Computed values

* NiCuAl (space group Cmcm), -1.2% biaxial strain in the (010) plane: PBEsol density of states within about 0.2 eV of the Fermi level 0.284 states/eV per atom, energy relative to the unstrained cell 3.276 meV/atom, mean in-plane stress, positive in tension -3.899 GPa
* Ru₄Co₅ (space group I4/mmm, No. 139): PBEsol density of states within about 0.2 eV of the Fermi level 1.228 states/eV per atom, spin polarisation near the Fermi level -6.88 %, shear modulus (Hill average) 178.6 GPa, Young's modulus (Hill average) 445.6 GPa, elastic constant C11 571.5 GPa, elastic constant C12 115.8 GPa
* Ba₂SrCa (space group F4̄3m, No. 216), (110) facet, 9.9 Å slab: r2SCAN+SOC (remark: doubtful) density of states within about 0.2 eV of the Fermi level 1.366 states/eV per atom
* MgInCu (space group P4/nmm, No. 129): SCAN+rVV10 (remark: doubtful) density of states within about 0.2 eV of the Fermi level 0.310 states/eV per atom
* Mg7Tl (space group P-6m2): r2SCAN density of states within about 0.2 eV of the Fermi level 0.375 states/eV per atom
* Au₃GaBi₂ (space group I4/mmm, No. 139), in the Au₃SnBi₂ lattice: OFR2 (remark: doubtful) density of states within about 0.2 eV of the Fermi level 0.452 states/eV per atom
* Ag₅Zn₃ (space group P4/mmm, No. 123): SOGGA11 density of states within about 0.2 eV of the Fermi level 0.276 states/eV per atom
* Co4Zn3Sn (space group I4/mmm), on the lattice of Rh4Zn3Sn: r2SCAN density of states within about 0.2 eV of the Fermi level 0.615 states/eV per atom
* Nb₃ZnIn₂ (space group P4/mmm, No. 123), 9 GPa: TM (remark: doubtful) density of states within about 0.2 eV of the Fermi level 0.402 states/eV per atom
* MnFePtNi₅ (space group Amm2, No. 38), in the MnFeCoNi₅ lattice: PBEsol density of states within about 0.2 eV of the Fermi level 0.778 states/eV per atom, spin polarisation near the Fermi level -18.25 %, shear modulus (Hill average) 131.3 GPa, Young's modulus (Hill average) 343.6 GPa, largest spin moment on one atom 3.074 μB, Poisson's ratio (Hill average) 0.308
* VMo₂ (space group C2/m, No. 12): HSE06 density of states within about 0.2 eV of the Fermi level 0.449 states/eV per atom
* HfZr₂Zn₃ (space group P4/mmm, No. 123): PBEsol density of states within about 0.2 eV of the Fermi level 0.243 states/eV per atom, shear modulus (Hill average) 52.30 GPa, Young's modulus (Hill average) 137.2 GPa, elastic constant C11 157.3 GPa, elastic constant C12 103.0 GPa, elastic constant C13 104.2 GPa